Within rev-vdW-DF2, Ge3Si3C4 (R3m) is found to have a unit cell volume (hexagonal axes) of 400.0 Å³, a number of atoms in the cell of 30 and a volume per atom of 13.33 Å³. Pb2BiNbO6 (Amm2) was studied in r2SCAN+rVV10, where its unit cell volume (20 atoms) equals 330.3 Å³. Within SCAN+rVV10, Bi2Te3 (R-3c) is found to have a volume of the conventional unit cell (hexagonal axes, Z = 6) of 1125 Å³ and a volume per atom of 37.49 Å³. Within GGA-PBEsol, LuTaGe4 (Amm2) (remark: doubtful: it relaxed to a cell whose proportions differ from the given one's by over 8%) is found to have a conventional cell volume of 210.9 Å³ and a number of formula units Z of 2. IrNiO4 (Cmmm) was studied in PBE+U, where its volume of the conventional unit cell equals 129.7 Å³ and its number of formula units Z equals 2. rock-salt TiC (Fm-3m) was studied in SevenNet-l3i5 (machine-learned potential), where its volume of the conventional unit cell equals 81.47 Å³, its number of atoms in the cell equals 8 and its volume per atom equals 10.18 Å³. Within r2SCAN+U, ZnNiSnF6 (P312) is found to have a volume of the unit cell of 124.7 Å³, a number of atoms in the cell of 9 and a volume per atom of 13.86 Å³. Mg2ZnO3 (P-3m1) was studied in RPBE, where its volume of the unit cell (Z = 1) equals 60.60 Å³ and its volume per atom equals 10.10 Å³. SnSi3 (Pmmn) was studied in SCAN+rVV10, where its unit cell volume equals 184.9 Å³ and its number of formula units Z equals 2. Cu2ZnGeSe4 (I-4) was studied in HSE, where its unit cell volume equals 354.2 Å³ and its number of formula units Z equals 2. Within LAK, CdTe is found to have a cell volume of 299.7 Å³ and a number of formula units Z of 4. β-GaSe (P63/mmc) was studied in HSE06+D3, where its volume of the unit cell equals 201.2 Å³, its number of formula units Z equals 4 and its volume per atom equals 25.15 Å³.